Simulation summary

We ran r2SCAN meta-GGA on Nd2Co3Al9 [Cmcm] and found that its cell volume (Z = 4) is 902.2 Å³.

We ran DFT (PBEsol) on Sr2CaBN3 [P4/mmm] and found that its cell volume (7 atoms) is 112.8 Å³.

We ran DFT (PBEsol) on A15 Nb3Ga [Pm-3n] and found that its cell volume (8 atoms) is 134.2 Å³ and its volume per atom is 16.78 Å³.

When Ca4In5 [P63/mmc] is calculated with r2SCAN meta-GGA, the cell volume (18 atoms) is 539.5 Å³.

We ran MEAM (force field) on MnCo4Ni3 [P-4m2] and found that its cell volume (Z = 1) is 89.05 Å³.

When Zr2TaSe6 [R-3] is calculated with r²SCAN+rVV10+SOC, the cell volume (hexagonal axes, Z = 3) is 654.6 Å³ and the volume per atom is 24.24 Å³.

We ran r2SCAN meta-GGA on SrRhCoSnSi [Imm2] and found that its cell volume is 195.3 Å³ and its number of formula units Z is 2.

We ran r²SCAN+rVV10 on C9H14N4O3 [Pc] and found that its cell volume (Z = 2) is 508.2 Å³.

When Sc2PdZn [Fm-3m] is calculated with DFT (PBEsol), the cell volume is 284.0 Å³ and the number of formula units Z is 4.

We ran r2SCAN meta-GGA on Hf4ZrO10 [R-3m] and found that its cell volume (hexagonal axes) is 487.4 Å³ and its number of formula units Z is 3.

We ran r2SCAN meta-GGA on wurtzite InAs [P63mc] and found that its cell volume (Z = 2) is 114.1 Å³ and its volume per atom is 28.51 Å³.

When Rb6Cu3MnTa2Se4S8 [Fddd] is calculated with r2SCAN meta-GGA, the cell volume (Z = 8) is 5541 Å³ and the volume per atom is 28.86 Å³.

We ran DFT (PBE) on Fe13Ni3 [P4/mmm] and found that its cell volume is 185.9 Å³ and its number of atoms in the cell is 16.

When Hf2ZrW3N6 [P-62m] is calculated with PET-OMat-S (machine-learned potential), the cell volume is 133.2 Å³ and the number of formula units Z is 1.

When NbW4 [R-3m] is calculated with r2SCAN meta-GGA, the cell volume (hexagonal axes) is 243.6 Å³ and the number of formula units Z is 3.

We ran TPSS on Fe [Fm-3m] (remark: doubtful) and found that its cell volume (4 atoms) is 39.92 Å³ and its volume per atom is 9.980 Å³.

We ran HISS on Mg8Au2Cu4AlGa [P2/m] and found that its cell volume is 271.7 Å³, its number of formula units Z is 1 and its volume per atom is 16.98 Å³.

We ran MACE-MPA-0 (machine-learned potential) on CdGePAs [I212121] and found that its cell volume (Z = 4) is 393.6 Å³.

We ran PET-OMAD-S (machine-learned potential) on TiSn [P63/mmc] and found that its cell volume is 194.0 Å³ and its number of formula units Z is 4.

When KCuSe2 [Pmmm] is calculated with r²SCAN+rVV10, the cell volume (4 atoms) is 105.8 Å³.

We ran HSE06 hybrid DFT on Mg3SnSe4 [P4/mmm] and found that its cell volume is 179.7 Å³ and its number of atoms in the cell is 8.

When zinc-blende BeS [F-43m] is calculated with DFT (PBE), the cell volume (Z = 4) is 115.9 Å³.

We ran PET-OMat-S (machine-learned potential) on Sr2TiSnO6 [I4/m] and found that its cell volume is 259.8 Å³, its number of atoms in the cell is 20 and its volume per atom is 12.99 Å³.

We ran r²SCAN+rVV10 on TiSn2O4 [P42/mbc] and found that its cell volume (Z = 4) is 425.0 Å³.